monoclinic LiCrGeTe$_{3}$ (space group P2$_{1}$/m, monoclinic) by r2SCAN+rVV10 => electron effective mass m* (in-plane) 0.88 mₑ, electron density-of-states effective mass 2.2 mₑ, N$_{c}$ at 300 K 7.9e+19 cm⁻³, energy of the next same-spin conduction band above the lowest conduction band 0.13 eV, effective mass of holes 0.76 mₑ, in-plane hole mass 0.58 mₑ
monoclinic Sr$_{2}$Ni$_{3}$Zn$_{2}$ (space group C2/m, monoclinic) by r²SCAN => principal EFG component V$_{zz}$ at the Sr site -4.70 ×10²¹ V/m², η$_{Q}$(Sr) 0.40, magnitude of C$_{Q}$(Sr) 34.7 MHz, highest NQR transition frequency for Sr 5.70 MHz, principal EFG component V$_{zz}$ at the Zn site -7.50 ×10²¹ V/m², η$_{Q}$(Zn) 0.81